First-principles data

crystal & space group & functional & result & experiment \\
\hline
Li₄CrSnO₆ & C2 & r2SCAN+U & energy above hull 36 meV/atom; density 4.41 g/cm³; formation energy with spin-orbit coupling -2.156 eV/atom & - \\
Cs₅RbAu₆ & Immm & r2SCAN & energy above hull 11 meV/atom; cohesive energy 2.41 eV/atom; density 6.98 g/cm³; formation energy with spin-orbit coupling -0.287 eV/atom & - \\
LiCaTa2O6F & Imma & r2SCAN & energy above hull 40 meV/atom; cohesive energy 6.64 eV/atom; density 6.26 g/cm³; formation energy with spin-orbit coupling -3.227 eV/atom & - \\
LiTl3Cl6 & P21/c & r2SCAN+rVV10 & energy above hull 4 meV/atom; cohesive energy 2.97 eV/atom; density 5.39 g/cm³; formation energy with spin-orbit coupling -1.264 eV/atom & - \\
AgBS₂ & I-42d & r2SCAN & energy above hull 44 meV/atom; cohesive energy 4.07 eV/atom; density 4.70 g/cm³ & - \\
Rb₂U₃NbO₁₂ & C2/m & r2SCAN+U & energy above hull 44 meV/atom; density 5.85 g/cm³ & - \\
C7H6ClN3 & P21/c & r2SCAN+rVV10 & energy above hull 340 meV/atom; cohesive energy 4.90 eV/atom; density 1.60 g/cm³ & - \\
K2AsH & Cmcm & r2SCAN+rVV10 & energy above hull 0.0 meV/atom; cohesive energy 2.29 eV/atom; density 2.08 g/cm³ & - \\
C₃H₆AgClN₄ & Pnma & r2SCAN+rVV10 & energy above hull 354 meV/atom; cohesive energy 4.06 eV/atom; density 2.50 g/cm³ & - \\
CaAtF & P4/nmm & r2SCAN+rVV10 & energy above hull 0.0 meV/atom; density 5.89 g/cm³; formation energy with spin-orbit coupling -2.863 eV/atom & - \\
Li₃InN₂ & Ia-3 & r2SCAN & energy above hull 0.0 meV/atom; cohesive energy 3.23 eV/atom; density 4.23 g/cm³ & - \\
FrLuF₄ & C2/c & r2SCAN & energy above hull 72 meV/atom; density 5.92 g/cm³; formation energy with spin-orbit coupling -3.825 eV/atom & - \\
Ba₃MgPtO₆ & R-3c & r2SCAN & energy above hull 0.0 meV/atom; cohesive energy 5.20 eV/atom; density 7.14 g/cm³; formation energy with spin-orbit coupling -2.427 eV/atom & - \\
C10H8AgN3O2 & P2/c & r2SCAN+rVV10 & energy above hull 364 meV/atom; cohesive energy 4.97 eV/atom; density 2.19 g/cm³ & - \\
Tm₂Co₇B₃ & P6/mmm & r2SCAN & energy above hull 23 meV/atom; density 9.62 g/cm³; net moment without 4f moments 5.69 μB per formula unit & - \\
Cu₂SiSe₃ & Cmc2₁ & r2SCAN & energy above hull 24 meV/atom; cohesive energy 3.69 eV/atom; density 5.24 g/cm³ & Cu2SiSe3 (β, monoclinic, Cc): density 5.15 g/cm³ \\